DFT results

* TiPt2Zn2 [Cmmm]: r2SCAN nearest-neighbour Zn–Zn distance 2.43 Å, minimum Pt–Zn interatomic distance 2.68 Å, minimum Ti–Zn interatomic distance 2.68 Å
* tetragonal intermetallic Mn₂RhPt [P4/mmm]: r2SCAN minimum Mn–Pt interatomic distance 2.69 Å, minimum Mn–Rh interatomic distance 2.69 Å
* rhombohedral Sc₈P₃Te₃S [R3̄m]: r2SCAN minimum Sc–P interatomic distance 2.58 Å, minimum Sc–S interatomic distance 2.64 Å, minimum Sc–Te interatomic distance 2.94 Å
* Sr2CeYCu2RuO10 [I4mm]: r2SCAN+U minimum Ru–O interatomic distance 1.92 Å, minimum Cu–O interatomic distance 1.93 Å, minimum Ce–O interatomic distance 2.28 Å, minimum Y–O interatomic distance 2.33 Å, minimum Sr–O interatomic distance 2.73 Å
* tetragonal intermetallic ZrPd₇Sn₂ [I4/mmm]: r2SCAN minimum Pd–Sn interatomic distance 2.68 Å, nearest-neighbour Pd–Pd distance 2.81 Å, minimum Zr–Pd interatomic distance 2.81 Å
* orthorhombic silver cobalt scandium fluoride (Ag₂CoScF₇) [Imma]: r2SCAN+U minimum Co–F interatomic distance 1.99 Å, minimum Sc–F interatomic distance 2.00 Å, minimum Ag–F interatomic distance 2.34 Å
* trigonal lithium silver palladium fluoride (LiAgPdF₆) [P3̄1c]: r2SCAN minimum Pd–F interatomic distance 1.94 Å, minimum Li–F interatomic distance 2.03 Å, minimum Ag–F interatomic distance 2.35 Å
* orthorhombic intermetallic Ti₆Mn₅Ir [Immm]: r2SCAN minimum Ti–Mn interatomic distance 2.56 Å, minimum Ti–Ir interatomic distance 2.64 Å
* trigonal rubidium magnesium plutonium bromide (Rb₃Mg₂PuBr₉) [P3̄m1]: r2SCAN+rVV10 minimum Mg–Br interatomic distance 2.63 Å, minimum Pu–Br interatomic distance 2.91 Å, minimum Rb–Br interatomic distance 3.78 Å
* orthorhombic rubidium barium zinc fluoride (RbBaZnF₆) [Imma]: r2SCAN minimum Zn–F interatomic distance 1.87 Å, minimum Ba–F interatomic distance 2.52 Å, minimum Rb–F interatomic distance 2.70 Å
* tetragonal intermetallic TiCu₅Zn₂ [I4/mmm]: r2SCAN minimum Cu–Zn interatomic distance 2.50 Å, nearest-neighbour Cu–Cu distance 2.55 Å, minimum Ti–Cu interatomic distance 2.55 Å
* orthorhombic intermetallic Fe₃RhPt₄ [Pmma]: r2SCAN minimum Fe–Pt interatomic distance 2.66 Å, minimum Fe–Rh interatomic distance 2.69 Å, nearest-neighbour Pt–Pt distance 2.69 Å, nearest-neighbour Fe–Fe distance 2.70 Å